| crystal | symmetry | method | result |
|---|---|---|---|
| interface of Zn0.25Cd0.75S0.5Se0.5 with CdS on InP(001) | - | HSE06 with spin–orbit coupling | Ec(CdS) - Ec(Zn0.25Cd0.75S0.5Se0.5) -0.086 eV; Ev(Zn0.25Cd0.75S0.5Se0.5) - Ev(CdS) 0.332 eV; calculated Eg(Zn0.25Cd0.75S0.5Se0.5) 1.846 eV; calculated Eg(CdS) 2.092 eV |
| Nb8AlCr3Mo4 | No. 221 | MACE-MPA-0 (machine-learned potential) | atomic volume 16.1 Å3/atom |